DFT results

We ran DFT (r2SCAN) on Rb<sub>5</sub>NpO<sub>6</sub> (C2/m, no. 12) and found that its unit cell volume (24 atoms) is 491.0 Å³.

We ran PET-OMAD-S+D3(BJ) (machine-learned potential) on C<sub>2</sub>H<sub>6</sub>Mg (P2<sub>1</sub>/c, no. 14) and found that its unit cell volume (Z = 4) is 283.4 Å³.

We ran DFT (r2SCAN) on Rh<sub>2</sub>MnAl (P4/mmm, no. 123) and found that its unit cell volume is 54.24 Å³ and its number of atoms in the cell is 4.

We ran SevenNet-l3i5 (machine-learned potential) on Hf<sub>2</sub>TiOs (P4/mmm, no. 123) and found that its unit cell volume (4 atoms) is 73.77 Å³.

We ran DFT (r2SCAN) on CaSe<sub>3</sub> (Aea2, no. 41) and found that its unit cell volume (16 atoms) is 421.0 Å³ and its volume per atom is 26.31 Å³.

We ran DFT (r2SCAN) on perovskite LaTmO<sub>3</sub> and found that its unit cell volume is 294.0 Å³ and its number of atoms in the cell is 20.

We ran SevenNet-l3i5 (machine-learned potential) on MoPtAl (Cmmm, no. 65) (remark: doubtful: it relaxed to a cell whose proportions differ from the given one's by over 8%) and found that its unit cell volume is 182.6 Å³, its number of atoms in the cell is 12 and its volume per atom is 15.21 Å³.

When MgTa<sub>5</sub>C<sub>6</sub> (C2/m, no. 12) is calculated with DFT (r2SCAN), the unit cell volume (Z = 2) is 265.9 Å³.